PtNiGeSi in Pm / r2SCAN / average nearest-neighbor distance at the 10-coordinate Ni site 2.573 Å